DFT results

r²SCAN+U gives the nickel oxide Ni9O14 (R3) a Λ50 (r2SCAN+U phonon BTE, 300 K) of 107.4 nm and a r2SCAN+U BTE 4ph share of heat-carrying phonon scattering at T = 300 K of 2.1 %. r²SCAN+U gives LaNiO2(O2) (P-1) a Λ50 (r2SCAN+U phonon BTE, 300 K) of 19.6 nm and a r2SCAN+U BTE 4ph share of heat-carrying phonon scattering at T = 300 K of 7.3 %. r²SCAN+U gives the copper gold ruthenium oxide CuAu2RuO4 (P2/m) a Λ50 (r2SCAN+U phonon BTE, 300 K) of 21.4 nm and a r2SCAN+U BTE 4ph share of heat-carrying phonon scattering at T = 300 K of 16.0 %. r²SCAN+U gives the tungsten molybdenum oxide WMo2O6 (P4_2/mnm) a Λ50 (r2SCAN+U phonon BTE, 300 K) of 119.0 nm and a r2SCAN+U BTE 4ph share of heat-carrying phonon scattering at T = 300 K of 3.0 %.